DFT results

Within PBEsol+DMFT, NbW₂B₆ in R3̄m, No. 166 is found to have a Sommerfeld coefficient γ of 7.038 mJ/(mol K²). Within PBEsol+DMFT, HfTi₂Se₆ in C2/m, No. 12 (-2.4% (001) biaxial strain) is found to have a Sommerfeld coefficient γ of 1.125 mJ/(mol K²). Within PBEsol+DMFT, LaRhAl₄Si₂ in P4/mmm, No. 123 is found to have a Sommerfeld coefficient γ of 4.808 mJ/(mol K²). Within PBEsol+DMFT, Ni₃Cu₇ in C2/m, No. 12 is found to have a Sommerfeld coefficient γ of 16.76 mJ/(mol K²). Hf₂TiVTe₈ in C2/m, No. 12 was studied in PBEsol+DMFT, where its Sommerfeld coefficient γ equals 62.08 mJ/(mol K²). The (112̄0) surface of RhAl₃ in P6₃/mmc, No. 194 (4.3 Å thick film) was studied in PBEsol+DMFT, where its Sommerfeld coefficient γ equals 2.408 mJ/(mol K²). Within PBEsol+DMFT, the (110) surface of MgZrNi2 in Fm-3m (4.4 Å film) is found to have a Sommerfeld coefficient γ of 9.184 mJ/(mol K²). Ti3TaCo4 in R-3m was studied in PBEsol+DMFT, where its Sommerfeld coefficient γ equals 28.360 mJ/(mol K²).